Calculated properties

Task: estimate the WC result for LiCo2GaO4 (space group I-42m).
Answer: net moment per formula unit 0.00 μB